Computed values

## orthorhombic LiLa$_{2}$Ge$_{6}$ (Amm2)
DFT-r2SCAN results
unit cell volume: 388.3 Å³
number of formula units Z: 2

## Nowotny–Juza LiZnP
DFT-PBE results
unit-cell volume (Z = 4): 189.8 Å³